1. V6CrOs5 (Immm): PBEsol+DMFT γ 37.49 mJ/(mol K²)
2. GaIrV (P6̄2m): PBEsol+DMFT γ 5.226 mJ/(mol K²)